Simulation summary

Crystal	Space group	Functional	γ [mJ/(mol K²)]
Fe2AgS3	P2_1/c, no. 14	PBEsol+DMFT	13.614